DFT results

Calculations on orthorhombic Ag$_{3}$VS$_{4}$ in Pmn2$_{1}$, no. 31 with HSE06+SOC yield an intrinsic carrier density at 900 K of 7.3e+16 cm^-3.
With r²SCAN+SOC, we obtain for orthorhombic SrCaSi in Pnma, no. 62 (remark: The undoped crystal's own electrons and holes change the coefficient by 10 μV/K or more up to 10¹⁸ per cm³ at 600 K and up to 10¹⁹ at 900 K, and the second set's often at heavier doping and lower temperature too. Those values, of which some even have their sign reversed, hang on the gap, and on giving electrons and holes the same relaxation time. r2SCAN usually makes a gap too narrow) an intrinsic carrier density at 600 K of 8.4e+16 cm^-3 and an intrinsic carrier density at 900 K of 1.8e+18 cm^-3.